First-principles data

| Compound | Space group | System | Functional | Remark | Calculated band gap Eg [eV] | measured |
|---|---|---|---|---|---|---|
| Sn8Ni3 | P4/mmm, No. 123 | - | r²SCAN | - | 0.00 | - |
| HgCd3Te4 | P-43m, No. 215 | - | B3LYP | - | 1.37 | Cd0.75Hg0.25Te (alloy, F-43m): optical gap 1.03 eV (film, electrodeposited, annealed at 300 C, optical absorption) |
| ZnYPO | P4/nmm, No. 129 | - | mBJ | - | 2.14 | - |
| BaDyFe4O7 | P21 | - | HSE06 | 4f levels left out | 2.31 | - |
| Sr3PoSe2 | P-3m1, No. 164 | - | HSE06 | - | 2.12 | - |
| PtNbS3Se | Pm, No. 6 | - | PBEsol+DMFT | - | 0.00 | - |
| NbLuSe4 | C2/c, No. 15 | (001) plane strained biaxially by +1% | HSE06 | - | 0.35 | - |
| BiLa3Sc4O12 | P1, No. 1 | - | HSE06 | - | 4.66 | - |
| CaSrSe4 | P2/c, No. 13 | - | HSEsol | - | 1.80 | - |
| InBiNa2Se4 | P2/m, No. 10 | - | HSE06 | - | 1.28 | - |
| Sr6ScGa(BO3)6 | R-3 | - | HSE06 | - | 6.73 | - |
| Ag2Cd2Pt | Cm, No. 8 | - | LDA | - | 0.00 | - |
| Rb3CuNi2F9 | C2/m | - | HSE06 | - | 4.33 | - |
| Ni4PtZr | F-43m, No. 216 | P = 7.5 GPa | HSE06 | - | 0.00 | - |
| Zn2CdBeS4 | I-42m, No. 121 | - | LDA | - | 2.35 | - |
| PtLuSi | Pnma, No. 62 | - | r²SCAN | - | 0.00 | - |
| RbAmO5C | P63/mmc, No. 194 | - | HSE06 | - | 2.38 | - |
| CaVF4 | I41md | - | HSE06 | - | 3.43 | - |
| C38H22 | P21/c, No. 14 | P = 2 GPa | LDA | - | 1.15 | - |
| SnCrCsCl6 | P312, No. 149 | - | HSE06 | - | 2.76 | - |
| Ir2Na3O6 | R-3, No. 148 | - | r²SCAN | - | 0.14 | - |
| Co2Fe2YB | Cmm2, No. 35 | - | HSE06 | - | 0.00 | - |
| MnSr2O3F | P4/nmm, No. 129 | - | HSE06 | - | 2.79 | - |
| (110)-oriented Pb6S5Te surface | P2/m, No. 10 | 11.0 Å slab | HSEsol+SOC | - | 0.88 | - |